crystal, symmetry, method, result
LaHf2Co9, R-3m, r2SCAN, magnetic moment 11.67 μB per formula unit
Bi2MgO2F4, Pbca, HSE06, total spin moment 0.00 μB/formula unit